First-principles data

compound, space group, system, theory, remark, result
w-BN, -, "O-on-N substitution (ON), in the growth that favours it most", r2SCAN with HSE06 band edges, -, formation energy with Fermi level at valence band top (charge +1) -1.36 eV; formation energy with Fermi level at valence band top (charge 0) 4.15 eV; formation energy with Fermi level at valence band top (charge -1) 9.22 eV
Cu2HgSnSe3S, Cm, "Al-on-Sn substitution (AlSn), in the growth that favours it most", r2SCAN with HSE06 band edges, -, formation energy with Fermi level at valence band top (charge 0) 1.01 eV; formation energy with Fermi level at valence band top (charge -1) 1.08 eV
SrBiS2F, P4/nmm, "S-on-F antisite defect (SF), in the growth that favours it most", r2SCAN+rVV10 with HSE06 band edges, "By its imaginary polar vibration the perfect crystal would distort at 0 K, and these numbers are for the undistorted form", formation energy with Fermi level at valence band top (charge +1) 1.69 eV; formation energy with Fermi level at valence band top (charge -1) 3.95 eV
BaMg(CO3)2, R-3, "Mg vacancy (VMg), in the growth that favours it most", r2SCAN with HSE06 band edges, -, formation energy with Fermi level at valence band top (charge 0) 3.90 eV; formation energy with Fermi level at valence band top (charge -1) 4.25 eV; formation energy with Fermi level at valence band top (charge -2) 6.20 eV
Sr3Te2S, I4/mmm, "Te on S's site, in the growth that favours it most", r2SCAN+rVV10 with HSE06 band edges, "Its formation energy is below zero at every Fermi level, so either the crystal takes up this defect in bulk, or a competing phase that would limit it isn't listed", formation energy with Fermi level at valence band top (charge +2) 0.51 eV; formation energy with Fermi level at valence band top (charge 0) -0.35 eV
CdZnGe2P4, I-4, "Al-on-Ge substitution (AlGe), site 2d at 0 0.5 0.75, in the growth that favours it most", r2SCAN with HSE06 band edges, -, formation energy with Fermi level at valence band top (charge 0) 0.92 eV; formation energy with Fermi level at valence band top (charge -1) 0.95 eV
Cd4ZnTe5, R3m, "Cd vacancy, site 3a at 0 0 0.4, in the growth that favours it most", r2SCAN+rVV10 with HSE06 band edges, further charges may be stable, formation energy with Fermi level at valence band top (charge -1) 1.76 eV; formation energy with Fermi level at valence band top (charge -2) 2.48 eV
C3H3InO6, P63, "interstitial O, in equilibrium with the phases into which the crystal would decompose", r2SCAN+rVV10 with HSE06 band edges, -, formation energy with Fermi level at valence band top (charge +1) 2.81 eV; formation energy with Fermi level at valence band top (charge 0) 3.77 eV; formation energy with Fermi level at valence band top (charge -1) 6.75 eV; formation energy with Fermi level at valence band top (charge -2) 10.90 eV
ScAsS3, Pnma, "As vacancy, in the growth that favours it most", r2SCAN+rVV10 with HSE06 band edges, -, formation energy with Fermi level at valence band top (charge +1) 0.38 eV; formation energy with Fermi level at valence band top (charge -1) 2.15 eV; formation energy with Fermi level at valence band top (charge -3) 4.79 eV
ZnAu2F8, P21/c, "O-on-F substitution (OF), site 4e at 0.07 0.1 0.19, in the growth that favours it most", r2SCAN with HSE06 band edges, -, formation energy with Fermi level at valence band top (charge 0) 2.02 eV; formation energy with Fermi level at valence band top (charge -1) 5.17 eV
Ca3AsCl3, Pm-3m, "C-on-As substitution (CAs), in the growth that favours it most", r2SCAN+rVV10 with HSE06 band edges, -, formation energy with Fermi level at valence band top (charge +1) 1.33 eV; formation energy with Fermi level at valence band top (charge 0) 1.61 eV; formation energy with Fermi level at valence band top (charge -1) 2.73 eV
sulvanite-type Cu3VSe4, -, "Cu vacancy (Vac(Cu)), in the growth that favours it most", r2SCAN with HSE06 band edges, -, formation energy with Fermi level at valence band top (charge 0) 0.82 eV; formation energy with Fermi level at valence band top (charge -1) 0.99 eV